Ti2Cu [I4/mmm] was studied in r2SCAN, where its C_abs/V of a small sphere in water (400–700 nm) equals 16 μm²/μm³ and its C_abs/V of a small sphere in water (700–1350 nm) equals 3.8 μm²/μm³.